DFT results

Y2PtZn in P4/mmm
functional: MACE-MPA-0 (machine-learned potential)
conventional cell volume (4 atoms): 88.22 Å³
volume per atom: 22.05 Å³